Simulation summary

| Formula | Space group | Theory | E_hull [meV per atom] | Energy of cohesion [eV/atom] | Fermi-level density of states [per eV per atom] | Bare Sommerfeld coefficient [mJ/(mol K²)] | Density [g/cm3] | DFT+SOC formation energy [eV/atom] |
|---|---|---|---|---|---|---|---|---|
| Sr3Pt4Al4 | Cmcm | r²SCAN | 21 | 4.84 | 0.48 | 12.5 | 7.79 | -0.961 |
| Hf2NiRh | P21/m | r²SCAN | 30 | 6.40 | 0.61 | 5.76 | 12.76 | -0.700 |